First-principles data

Crystal  Space group  Theory  E − E(Fd-3m) [meV/atom]
fluorite-type SnO2  Fm-3m  RPA@r2SCAN  6.69